Computed values

r²SCAN run on rubidium sodium phosphide (Rb₂NaP) (P6₃/mmc) finished: unit-cell volume = 271.4 Å³, number of atoms in the cell = 8
LAK run on BeOsSn intermetallic (I4mm) finished: conventional cell volume = 88.25 Å³, number of formula units Z = 2
GFN1-xTB (tight binding) run on wurtzite GaAs (P63mc) finished: volume of the conventional unit cell (Z = 2) = 96.31 Å³
PBEsol run on Zn₅STe₄ (R3m) finished: unit cell volume (hexagonal axes) = 783.5 Å³, number of formula units Z = 3